Calculated properties

Crystal	Space group	Functional	Result
HfNb2Fe	Cmcm	r2SCAN	ρλ figure of merit along the worst transport axis 20.8 ×10⁻¹⁶ Ω m²; spin polarization P of the electric current 10 %
Sr₂ScPd₄Sb₃	P4̄m2, No. 115	r2SCAN	ρλ figure of merit along the worst transport axis 28.6 ×10⁻¹⁶ Ω m²
ordered Hf₀.₅Ti₀.₅Rh	P4/mmm, No. 123	r2SCAN	ρλ figure of merit along the worst transport axis 11.1 ×10⁻¹⁶ Ω m²
Mg₂Pt₅Si	Pbam, No. 55	r2SCAN	ρλ figure of merit along the worst transport axis 45.6 ×10⁻¹⁶ Ω m²
CoNi₅Rh₄	C2/m, No. 12	r2SCAN	ρλ figure of merit along the worst transport axis 10.8 ×10⁻¹⁶ Ω m²; spin polarization P of the electric current 34 %
RuPd₄	I4/m, No. 87	r2SCAN	ρλ figure of merit along the worst transport axis 12.1 ×10⁻¹⁶ Ω m²
Ca₂Ag₃InGa₄	P4̄m2, No. 115	r2SCAN	ρλ figure of merit along the worst transport axis 18.0 ×10⁻¹⁶ Ω m²
Sr₂Pt₃Ga₄Ge	P4̄m2, No. 115	r2SCAN	ρλ figure of merit along the worst transport axis 59.9 ×10⁻¹⁶ Ω m²
ScNbSi₂	P2/c, No. 13	r2SCAN	ρλ figure of merit along the worst transport axis 32.6 ×10⁻¹⁶ Ω m²
Mn₂Pd₃Pt₃	Pmmm, No. 47	r2SCAN	ρλ figure of merit along the worst transport axis 14.9 ×10⁻¹⁶ Ω m²
Mg₂NbPt₃	P4/mmm, No. 123	r2SCAN	ρλ figure of merit along the worst transport axis 11.4 ×10⁻¹⁶ Ω m²
ScNi₅Al₇	Imm2, No. 44	r2SCAN	ρλ figure of merit along the worst transport axis 33.5 ×10⁻¹⁶ Ω m²
Ta₅Ru	C2/m, No. 12	r2SCAN	ρλ figure of merit along the worst transport axis 13.0 ×10⁻¹⁶ Ω m²
Ta₂MoAu	P4/mmm, No. 123	r2SCAN	ρλ figure of merit along the worst transport axis 10.6 ×10⁻¹⁶ Ω m²
InAs₃	R3̄m, No. 166	r2SCAN	ρλ figure of merit along the worst transport axis 61.9 ×10⁻¹⁶ Ω m²
Nb₃AsN	Cmcm, No. 63	r2SCAN	ρλ figure of merit along the worst transport axis 22.5 ×10⁻¹⁶ Ω m²
SrCu6Al6	Immm	r2SCAN	ρλ figure of merit along the worst transport axis 17.2 ×10⁻¹⁶ Ω m²
La₂RuRh₃Ge₄	P4̄m2, No. 115	r2SCAN	ρλ figure of merit along the worst transport axis 25.0 ×10⁻¹⁶ Ω m²
Hf₅AuSb₃	P6₃/mcm, No. 193	r2SCAN	ρλ figure of merit along the worst transport axis 35.1 ×10⁻¹⁶ Ω m²
SrCa3Mg8	R3m	r2SCAN	ρλ figure of merit along the worst transport axis 14.9 ×10⁻¹⁶ Ω m²
Pd₇P₃	R3̄, No. 148	r2SCAN	ρλ figure of merit along the worst transport axis 23.8 ×10⁻¹⁶ Ω m²
Tl₂AgCuCl₅	Cmc2₁, No. 36	r2SCAN+U+rVV10	ρλ figure of merit along the worst transport axis 519 ×10⁻¹⁶ Ω m²
Mg₃HfZr₁₂	P4/mmm, No. 123	r2SCAN	ρλ figure of merit along the worst transport axis 32.3 ×10⁻¹⁶ Ω m²
PtAg2Zn3	Cmmm	r2SCAN	ρλ figure of merit along the worst transport axis 10.5 ×10⁻¹⁶ Ω m²
TaFeCo	Imma, No. 74	r2SCAN	ρλ figure of merit along the worst transport axis 10.4 ×10⁻¹⁶ Ω m²; spin polarization P of the electric current 37 %
La₆P₂N	P2₁/c, No. 14	r2SCAN+rVV10	ρλ figure of merit along the worst transport axis 51.2 ×10⁻¹⁶ Ω m²; spin polarization P of the electric current -12 %
YSc4S5	Immm	r2SCAN	ρλ figure of merit along the worst transport axis 10.8 ×10⁻¹⁶ Ω m²
TiV₂W	P4/mmm, No. 123	r2SCAN	ρλ figure of merit along the worst transport axis 7.98 ×10⁻¹⁶ Ω m²; spin polarization P of the electric current 1 %
TaCoIr₂	P4/mmm, No. 123	r2SCAN	ρλ figure of merit along the worst transport axis 17.4 ×10⁻¹⁶ Ω m²
Y₂Al₃Si₂	C2/m, No. 12	r2SCAN	ρλ figure of merit along the worst transport axis 22.6 ×10⁻¹⁶ Ω m²
Ti₂AlSi₃	Amm2, No. 38	r2SCAN	ρλ figure of merit along the worst transport axis 30.6 ×10⁻¹⁶ Ω m²
LaCuSi₃	Cmmm, No. 65	r2SCAN	ρλ figure of merit along the worst transport axis 58.6 ×10⁻¹⁶ Ω m²